monoclinic copper magnesium indium telluride CuMgInTe3 (space group Cm), neutral copper vacancy (VCu)
functional: r2SCAN+rVV10
vacancy-induced change in total magnetic moment: 0.00 μ_B

Ra4HfZr2TaO12 (space group P4/mmm), neutral O vacancy
functional: DFT (r2SCAN)
vacancy-induced change in total magnetic moment: 0.00 μ_B

orthorhombic thallium rhodium ruthenium oxide Tl4RhRu3O14 (space group Pmma), neutral oxygen vacancy (VO)
functional: DFT (r2SCAN)
vacancy-induced change in total magnetic moment: 0.00 μ_B

Sr2Ca2MnFe3O12 (space group Pm), neutral O vacancy
functional: r2SCAN+U
vacancy-induced change in total magnetic moment: 1.99 μ_B

Mg2HgCdSe4 (space group I-42m), neutral Cd vacancy
functional: r2SCAN+rVV10
vacancy-induced change in total magnetic moment: 0.00 μ_B

cubic intermetallic CoPt7 (space group Fm-3m), neutral cobalt vacancy (VCo)
functional: DFT (r2SCAN)
vacancy-induced change in total magnetic moment: -3.94 μ_B

orthorhombic lithium silver antimonide LiAg4Sb (space group Cmmm), neutral lithium vacancy (VLi)
functional: DFT (r2SCAN)
vacancy-induced change in total magnetic moment: 0.00 μ_B

rhombohedral scandium titanium nitride Sc9Ti3N13 (space group R3), neutral nitrogen vacancy (VN)
functional: DFT (r2SCAN)
vacancy-induced change in total magnetic moment: 0.97 μ_B

CuAu-ordered In0.5Ga0.5Sb (space group P-4m2), neutral indium vacancy (VIn)
functional: r2SCAN+rVV10
vacancy-induced change in total magnetic moment: 0.00 μ_B

L10 NiPt, neutral platinum vacancy (VPt)
functional: DFT (r2SCAN)
vacancy-induced change in total magnetic moment: -0.32 μ_B

BaV2O6 (space group C222), neutral V vacancy
functional: DFT (r2SCAN)
vacancy-induced change in total magnetic moment: 1 μ_B

orthorhombic intermetallic MgIrSn (space group Pnma), neutral magnesium vacancy (VMg)
functional: DFT (r2SCAN)
vacancy-induced change in total magnetic moment: 0.00 μ_B

orthorhombic barium dysprosium copper telluride BaDyCuTe3 (space group Cmcm), neutral copper vacancy (VCu)
functional: r2SCAN+rVV10
remark: 4f moments left out
vacancy-induced change in total magnetic moment: 0.00 μ_B

L10 CuAu (space group P4/mmm), neutral copper vacancy (VCu)
functional: DFT (r2SCAN)
vacancy-induced change in total magnetic moment: 0.00 μ_B